According to DFT-r2SCAN, Nd(S2O7)(HSO4) (P2_1/c, no. 14) has a distance to the next valence band of 0.00 eV.
At the r²SCAN+U level, In2AlVO6 (R3, no. 146) shows an elastic constant (C15) of -5.7 GPa.
At the DFT-HSE06 level, Pr2Ti3O8Cl2 (Pbcn, no. 60) (remark: 4f levels left out) shows a computed band gap of 4.71 eV.
At the DFT-r2SCAN level, Ba5(BO3)3Br (C2221) shows an energy above hull of 0.0 meV/atom, a cohesive energy of 6.10 eV/atom and a density of 4.96 g/cm³.
At the DFT-r2SCAN level, the (110) surface of LaPtSi2 (Cmcm) shows a surface energy of 1.33 J/m2.
According to r²SCAN+rVV10, In2SnS5 (P-1, no. 2) has a density of 4.56 g/cm³ and a cohesive energy of 3.68 eV/atom.
At the DFT-r2SCAN level, ScIn3F6 (I4/m, no. 87) shows an energy above hull of 119 meV/atom, a cohesive energy of 4.36 eV/atom and a density of 4.53 g/cm³.
According to DFT-HSE06, the N_O-V_O complex in hexagonal La2O3 (P-3m1, no. 164) (remark: the host may rearrange around N_O–v_O(+8); N_O–v_O(+8) may not be converged; N_O(+6) may not be converged; a level of N_O–v_O may be missing) has a binding energy (positive if they attract) (N_O(+6) + v_O(+2) → N_O–v_O(+8)) of -0.64 eV.
At the DFT-r2SCAN level, CsCu3MnSe4 (P21/m) shows a site moments (Mn) of 3.61 μB.
At the r²SCAN shifted to the HSE06 gap level, monoclinic ScOF (P2_1/c, no. 14) shows a refractive index at 589 nm (perpendicular to the bc plane) of 1.77, a refractive index at 589 nm (along c) of 1.86 and a refractive index at 589 nm (along b) of 1.88.
At the r²SCAN+rVV10 with HSE06 band edges level, the V_Te defect in stannite Cu2HgSnTe4 (in the growth regime where the defect forms most readily) (remark: further charges may be stable) shows a formation energy with Fermi level at valence band top (charge 0) of 1.33 eV.
At the r²SCAN+U level, SmMn(SeO3)2Cl (P-1, no. 2) (temperature: 300 K) shows a cubic forces at classical thermal displacements percent of harmonic of 16, a four phonon percent of heat carrying phonons scattering of 9 and a tunnelling percent of conductivity of 24.
At the DFT-r2SCAN level, AuGaS2 (R-3m) (at 300 K) shows a median free path (heat carriers) of 63 nm, a median speed (heat carriers) of 2.8 km/s and a median lifetime (heat carriers) of 22 ps.
At the MN15-L level, anti-NiAs-type NbN (-0.75% [1-100] uniaxial strain) shows a density of states within about 0.2 eV of the Fermi level of 0.183 states/eV per atom and a mean Fermi velocity of 4.678 10⁵ m/s.
According to DFT-r2SCAN, Pb2YSbO6 (C2/c, no. 15) has a strongest infrared line of 211 cm-1, a strongest infrared line's intensity of 831 km/mol, a total infrared intensity of 9433 km/mol and a highest polar longitudinal frequency of 718 cm-1.
At the DFT-r2SCAN level, K2Pb2Si2O7 (P-3m1, no. 164) shows a shear modulus of 29 GPa and a Young's modulus of 73 GPa.
At the r²SCAN+rVV10 level, RbAgNpBr6 (P-31c) shows a volume of 37.3 Å³/atom.
According to r²SCAN+U, Mg14CrVO16 (Pmmm, no. 47) has an electrons per atom (filled shells, Cr 3d) of 4.5, a band centre from the valence band top (filled shells, Cr 3d) of -2.98 eV, an electrons per atom (filled shells, V 3d) of 3.6, a band centre from the valence band top (filled shells, V 3d) of -1.95 eV, an electrons per atom (filled shells, O 2p) of 5.5 and a band centre from the valence band top (filled shells, O 2p) of -6.08 eV.
At the r²SCAN+rVV10 level, Ba2SrTe3 (P-3m1, no. 164) (temperature: 600 K) shows a lattice thermal conductivity (a) of 2.9 W/(m K), a lattice thermal conductivity (b) of 2.9 W/(m K) and a lattice thermal conductivity (c) of 3.0 W/(m K).
According to HSE06 + spin-orbit coupling, tetragonal InTe has a undoped conductivity over relaxation time (a, 300 K) of 0.14 ×10¹⁸ per Ω m s, a undoped conductivity over relaxation time (a, 600 K) of 1.5 ×10¹⁸ per Ω m s, a undoped conductivity over relaxation time (a, 900 K) of 4.2 ×10¹⁸ per Ω m s, a undoped conductivity over relaxation time (c, 300 K) of 0.089 ×10¹⁸ per Ω m s, a undoped conductivity over relaxation time (c, 600 K) of 0.91 ×10¹⁸ per Ω m s and a undoped conductivity over relaxation time (c, 900 K) of 2.6 ×10¹⁸ per Ω m s.
According to DFT-HSE06, PdFeCl4 (I-4, no. 82) (parallel spins) has a largest spin moment on one atom of 3.562 μB.
At the DFT-r2SCAN level, Zr2Zn2Ga (P4/mbm, no. 127) shows a mean Bader charge (Zr) of 1.32 e, a mean Bader charge (Zn) of -0.97 e and a mean Bader charge (Ga) of -0.70 e.
At the HSE06 + spin-orbit coupling level, CB electrons in Cd2TeSe (P3m1, no. 156) shows a Seebeck coefficient at 600 K (doping 1e+18 per cm³) of -307 μV/K, a Seebeck coefficient at 600 K (doping 1e+19 per cm³) of -135 μV/K and a Seebeck coefficient at 600 K (doping 1e+20 per cm³) of -43 μV/K.
At the r²SCAN+rVV10 level, Cs2Rb3KBr6 (C2/m) shows a computed band gap of 4.84 eV.
At the DFT-r2SCAN level, ZnBeSe2 (Cm) (remark: signs depend on the cell's orientation) shows a second-harmonic coefficient (d11) of 10.9 pm/V, a second-harmonic coefficient (d32) of -8.76 pm/V, a second-harmonic coefficient (d13) of -6.92 pm/V, a second-harmonic coefficient (d33) of 6.21 pm/V, a second-harmonic coefficient (d31) of 4.73 pm/V and a second-harmonic coefficient (d12) of -4.43 pm/V.
According to DFT-HSE06, the V_Lu defect in Na2LuMoO4(PO4) (Ibca, no. 73) (remark: further charges may be stable) has a transition level above valence band (+2/+1) of 0.85 eV, a transition level below conduction band (+2/+1) of 4.86 eV, a transition level above valence band (+1/-3) of 2.05 eV and a transition level below conduction band (+1/-3) of 3.66 eV.
At the r²SCAN+rVV10 level, C15H17N3OS (P-1, no. 2) shows a mean Bader basin volume (C) of 9.3 Å³, a mean Bader basin volume (H) of 6.7 Å³, a mean Bader basin volume (O) of 15.0 Å³, a mean Bader basin volume (N) of 13.5 Å³ and a mean Bader basin volume (S) of 25.9 Å³.
At the DFT-r2SCAN level, SrLaRh2O6 (Imm2) shows a quadrupole coupling size (La) of 61.5 MHz, a highest NQR line (La) of 12.0 MHz, a field gradient Vzz (Rh) of -4.30 ×10²¹ V/m² and a field gradient's asymmetry (Rh) of 0.39.
At the r²SCAN+rVV10 level, Sn6As2TeSe3 (C2/m) shows an absorption of a small sphere in water (400 to 700 nm) of 8.3 μm²/μm³ and an absorption of a small sphere in water (700 to 1350 nm) of 2.4 μm²/μm³.
At the DFT-r2SCAN level, Zr2Mo3Cr (R-3m, no. 166) shows a computed band gap of 0.00 eV.
At the DFT-r2SCAN level, Y2Ru2Sn (Immm) shows a mean interband ε2 from 800 to 2500 nm of 31.
At the DFT-PBEsol level, TiTa3B4 (Pmm2) (-1.2% uniaxial strain along [001]) shows a volume of 10.8 Å³/atom.